{"formula": "CsSb(SO₄)F₂", "sg": "Pna2₁", "xc": "r2SCAN meta-GGA", "quadrupole coupling size (Sb) [MHz]": 501, "highest NQR line (Sb) [MHz]": 149, "field gradient Vzz (S) [×10²¹ V/m²]": -3.40, "field gradient's asymmetry (S)": 0.66, "quadrupole coupling size (S) [MHz]": 5.71, "highest NQR line (S) [MHz]": 3.05}
{"formula": "YRhZnSi₂", "sg": "I4̄m2", "xc": "r2SCAN meta-GGA", "quadrupole coupling size (Zn) [MHz]": 1.98, "highest NQR line (Zn) [MHz]": 0.594, "field gradient Vzz (Si) [×10²¹ V/m²]": -1.09, "field gradient's asymmetry (Si)": 0.77}
{"formula": "C9H8N3O5SV", "sg": "P21/m", "xc": "r2SCAN+rVV10", "quadrupole coupling size (S) [MHz]": 26.3, "highest NQR line (S) [MHz]": 13.5}
{"formula": "TaFeNiRu", "sg": "Pmmm", "xc": "r2SCAN meta-GGA", "quadrupole coupling size (Ru) [MHz]": 62.2, "highest NQR line (Ru) [MHz]": 18.5}
{"formula": "CaMg₄Ge₂", "sg": "P4₂/mnm", "xc": "r2SCAN meta-GGA", "quadrupole coupling size (Mg) [MHz]": 3.37, "highest NQR line (Mg) [MHz]": 0.904, "field gradient Vzz (Ge) [×10²¹ V/m²]": -4.52, "field gradient's asymmetry (Ge)": 0.83, "quadrupole coupling size (Ge) [MHz]": 21.4, "highest NQR line (Ge) [MHz]": 3.37}
{"formula": "KLuGeS₃", "sg": "P2₁/m", "xc": "r2SCAN+rVV10", "quadrupole coupling size (Lu) [MHz]": 162, "highest NQR line (Lu) [MHz]": 32.4, "field gradient Vzz (Ge) [×10²¹ V/m²]": -9.15, "field gradient's asymmetry (Ge)": 0.23, "quadrupole coupling size (Ge) [MHz]": 43.4, "highest NQR line (Ge) [MHz]": 7.20}
{"formula": "HfZrGe₄", "sg": "Amm2", "xc": "r2SCAN meta-GGA", "quadrupole coupling size (Zr) [MHz]": 7.56, "highest NQR line (Zr) [MHz]": 2.12}
{"formula": "BaZnSn₂S₆", "sg": "C2/c", "xc": "r2SCAN+rVV10", "quadrupole coupling size (Zn) [MHz]": 22.4, "highest NQR line (Zn) [MHz]": 6.22, "field gradient Vzz (Sn) [×10²¹ V/m²]": 15.7, "field gradient's asymmetry (Sn)": 0.94}
{"formula": "BaYMgNbO₆", "sg": "P1", "xc": "r2SCAN meta-GGA", "quadrupole coupling size (Nb) [MHz]": 14.5, "highest NQR line (Nb) [MHz]": 2.34}
{"formula": "RbGdCuS₃", "sg": "Cmcm", "xc": "r2SCAN+rVV10", "quadrupole coupling size (Gd) [MHz]": 217, "highest NQR line (Gd) [MHz]": 109, "field gradient Vzz (Cu) [×10²¹ V/m²]": -5.23, "field gradient's asymmetry (Cu)": 0.21, "quadrupole coupling size (Cu) [MHz]": 27.8, "highest NQR line (Cu) [MHz]": 14.0}
{"formula": "Ba₂SrGa", "sg": "P4/mmm", "xc": "r2SCAN meta-GGA", "quadrupole coupling size (Sr) [MHz]": 12.6, "highest NQR line (Sr) [MHz]": 2.11, "field gradient Vzz (Ga) [×10²¹ V/m²]": -1.44, "field gradient's asymmetry (Ga)": 0.00, "quadrupole coupling size (Ga) [MHz]": 5.96, "highest NQR line (Ga) [MHz]": 2.98}
{"formula": "SrPt₂InSn", "sg": "P2₁/m", "xc": "r2SCAN meta-GGA", "quadrupole coupling size (In) [MHz]": 20.1, "highest NQR line (In) [MHz]": 3.16, "field gradient Vzz (Sn) [×10²¹ V/m²]": 5.23, "field gradient's asymmetry (Sn)": 0.96}
{"formula": "NbVCr", "sg": "Imma", "xc": "r2SCAN meta-GGA", "quadrupole coupling size (V) [MHz]": 0.583, "highest NQR line (V) [MHz]": 0.112, "field gradient Vzz (Cr) [×10²¹ V/m²]": -0.45, "field gradient's asymmetry (Cr)": 0.99, "quadrupole coupling size (Cr) [MHz]": 1.63, "highest NQR line (Cr) [MHz]": 0.937}
{"formula": "Ga₂Ti₂O₇", "sg": "P2₁/c", "xc": "r2SCAN meta-GGA", "quadrupole coupling size (Ti) [MHz]": 27.8, "highest NQR line (Ti) [MHz]": 5.91}
{"formula": "Ca₄Bi₃", "sg": "I4̄3d", "xc": "r2SCAN+rVV10", "quadrupole coupling size (Bi) [MHz]": 119, "highest NQR line (Bi) [MHz]": 19.9}
{"formula": "Ti3ZnO", "sg": "Cmcm", "xc": "r2SCAN meta-GGA", "quadrupole coupling size (O) [MHz]": 0.625, "highest NQR line (O) [MHz]": 0.183}